TlNpPuO₆ (C2/m) was studied in r2SCAN+U, where its valence band edge splitting ΔE_v between spin channels equals 0.51 eV and its opposite-spin conduction band edge above the CBM equals 0.79 eV.

Na₂PuBr₂Cl₄ (C2/m) was studied in r2SCAN+rVV10 shifted to the HSE06 gap, where its refractive index n along [010] at λ = 589 nm equals 1.85, its refractive index at 589 nm at 11° to the c axis equals 1.88 and its RI at 589 nm (vibration direction 41° from a) equals 2.05.

Within r2SCAN+rVV10, Cs₄InCl₅ (I4) is found to have a theoretical band gap E_g of 3.88 eV.

Nb₂Te (P4/nmm) was studied in r2SCAN+rVV10, where its shortest Nb–Te distance equals 2.85 angstrom and its Nb–Nb nearest-neighbor distance equals 2.88 angstrom.

Within HSE06, a (001) slab of LaPdGe₂ (Cmcm) (8.8 Å slab) is found to have a work function φ of 3.85 eV.

Within r2SCAN+rVV10, non-crystalline Ta–Ti–O (19 at.% Ta, 11.2 at.% Ti and 69.8 at.% O) (remark: a learned potential made the glass) is found to have an average BEC of O of -2.58 e, an average BEC of Ta of 6.40 e and an average BEC of Ti of 5.19 e.

Within r2SCAN+rVV10, K₂YNpSe₄ (P2/m) is found to have a m*_DOS (electrons) of 0.72 m0, a N_c at 300 K of 1.5e+19 per cm³, an energy of the next same-spin conduction band above the lowest conduction band of 0.00 eV, an energy of the opposite-spin conduction band minimum above the CBM of 0.23 eV, a hole effective mass m_p* of 0.89 m0 and a m*_DOS,h of 1.7 m0.

GaRhO₃ (R3c) (without spin polarization) was studied in r2SCAN+U, where its mass per unit volume equals 7.22 g/cm³.